Simulation summary

Calculations on high-pressure delta-vanadium pentoxide with r2SCANh yield a total spin moment of 0.00 μB/formula unit.

With r2SCAN, we obtain for Ni<sub>2</sub>Fe<sub>6</sub>C (space group Fm-3m, no. 225) a total spin moment of 16.76 μB/formula unit.

With r2SCAN, we obtain for GaSm<sub>3</sub>S<sub>6</sub> (space group Cmc2<sub>1</sub>, no. 36) (remark: 4f moments left out) a total spin moment of 0.00 μB/formula unit.

With r2SCAN+U, we obtain for CuCa<sub>2</sub>TeO<sub>6</sub> (space group P2<sub>1</sub>/c, no. 14) a total spin moment of 0.00 μB/formula unit.

Calculations on L21 AlFeCo<sub>2</sub> with PBEsol yield a total spin moment of 4.95 μB/formula unit.

With HISS, we obtain for SmSF (space group P4/nmm) (remark: other calculations of this phase find no net moment) a total spin moment of 5.00 μB/formula unit.

With r2SCAN, we obtain for Mn<sub>3</sub>Nb<sub>5</sub> (space group Im-3m, no. 229) (remark: the magnetic order is undecided) a total spin moment of 0.61 μB/formula unit.

Calculations on BiZrSc (space group I4/mmm, no. 139) with r2SCAN yield a total spin moment of 0.00 μB/formula unit.

With HSE06, we obtain for MnRh2SO8 (space group P2/m) (remark: another spin order may be lower) a total spin moment of 3.0 μB/formula unit.

With r2SCAN, we obtain for AuCu<sub>2</sub>KF<sub>8</sub> (space group C2/m, no. 12) a total spin moment of 0.00 μB/formula unit.

With r2SCAN+rVV10, we obtain for Ag<sub>4</sub>Ba<sub>4</sub>Li<sub>2</sub>K<sub>2</sub>Po<sub>3</sub>Te<sub>9</sub> (space group P1, no. 1) a total spin moment of 0.00 μB/formula unit.

With r2SCAN+rVV10, we obtain for Ru<sub>3</sub>S<sub>5</sub>F<sub>2</sub> (space group P2<sub>1</sub>, no. 4) a total spin moment of 0.00 μB/formula unit.

Calculations on Zr<sub>6</sub>GaN<sub>4</sub> (space group Cmcm, no. 63) with PBEsol yield a total spin moment of 0.00 μB/formula unit.

With vdW-DF3-opt2, we obtain for V2GeC (space group P63/mmc) a total spin moment of 0.00 μB/formula unit.

With r2SCAN, we obtain for Os2Al3 (space group I4/mmm) a total spin moment of 0.00 μB/formula unit.

Calculations on Mn3Se4 (space group Fd-3m) with r2SCAN yield a total spin moment of 13.00 μB/formula unit.